DFT results

According to r²SCAN + spin-orbit coupling, NiRhPd2 (Cm) has a spin magnetization of 0.56 T. According to r²SCAN + spin-orbit coupling, MnRh2As (Immm) has a spin magnetization of 0.90 T. According to r²SCAN + spin-orbit coupling, CrZrSe3 (R-3) has a spin magnetization of 0.41 T. At the r²SCAN + spin-orbit coupling level, BaV(SO4)2 (R-3) shows a spin magnetization of 0.22 T. According to r²SCAN + spin-orbit coupling, C12H24MnN6O8 (P-1) has a spin magnetization of 0.13 T. According to r²SCAN + spin-orbit coupling, NiMnSe4 (P2/m) has a spin magnetization of 0.32 T. At the r²SCAN + spin-orbit coupling level, RbCr(C2O4)2·2H2O (C2/m) shows a spin magnetization of 0.14 T. According to r²SCAN + spin-orbit coupling, La2Co3Sn (R-3m) has a spin magnetization of 0.36 T. At the r²SCAN + spin-orbit coupling level, Mn2ScInO6 (R3) shows a spin magnetization of 0.83 T.